DFT results

| Formula | Space group | Theory | Result |
|---|---|---|---|
| CuPt-ordered In2PAs | R3m | GGA-PBEsol | volume of the conventional unit cell (hexagonal axes) 321.5 Å³; number of formula units Z 3 |
| barium yttrium nitride (Ba<sub>3</sub>YN<sub>3</sub>) | Cm, no. 8 | r²SCAN | cell volume V 4244 Å³; number of atoms in the cell 154 |
| intermetallic VNbRh<sub>6</sub> | P4/mmm, no. 123 | HSEsol | unit cell volume 107.5 Å³; number of formula units Z 1 |
| CSi3O8 | P3 | SevenNet-l3i5 (machine-learned potential) | cell volume V (12 atoms) 163.6 Å³ |
| cubic TaC | - | vdW-DF-cx | volume of the unit cell (8 atoms) 88.44 Å³ |
| BaCuSiGe<sub>2</sub> | I4mm, no. 107 | r²SCAN | volume of the unit cell 204.2 Å³; number of formula units Z 2 |
| C<sub>3</sub>H<sub>5</sub>N<sub>9</sub> | P-1, no. 2 | r²SCAN+rVV10 | unit cell volume 320.6 Å³; number of formula units Z 2; volume per atom 9.430 Å³ |
| intermetallic Ta<sub>2</sub>PtCu<sub>3</sub> | R-3m, no. 166 | EAM (force field) | cell volume V (hexagonal axes) 251.7 Å³; number of formula units Z 3; volume per atom 13.98 Å³ |
| sodium strontium tantalum oxide (Na<sub>3</sub>Sr<sub>2</sub>TaO<sub>6</sub>) | C2/m, no. 12 | r²SCAN | volume of the unit cell 342.5 Å³; number of atoms in the cell 24; volume per atom 14.27 Å³ |
| SnGeAs2 | I-42d | GGA-PBEsol | unit cell volume 383.1 Å³; number of formula units Z 4 |
| intermetallic TaCu | R-3m, no. 166 | GGA-PBE | unit cell volume (hexagonal axes) 94.28 Å³; number of atoms in the cell 6 |
| iridium rhodium silicide (Ir<sub>5</sub>RhSi<sub>4</sub>) | C2/m, no. 12 | MACE-MPA-0 (machine-learned potential) | volume of the conventional unit cell (Z = 2) 287.3 Å³; volume per atom 14.37 Å³ |
| Zr<sub>2</sub>Se<sub>3</sub>Te | P-6m2, no. 187 | rev-vdW-DF2 | cell volume V 315.4 Å³; number of atoms in the cell 12 |
| CaAgF3 | R3c | HSE | cell volume V (hexagonal axes, 30 atoms) 479.5 Å³; volume per atom 15.98 Å³ |
| intermetallic Ti<sub>2</sub>Nb<sub>2</sub>Ru | I4/mmm, no. 139 | GGA-PBEsol | unit cell volume (Z = 2) 158.2 Å³; volume per atom 15.82 Å³ |
| CaZnSSe | P6<sub>3</sub>mc, no. 186 | GGA-PBEsol | cell volume (8 atoms) 210.8 Å³; volume per atom 26.35 Å³ |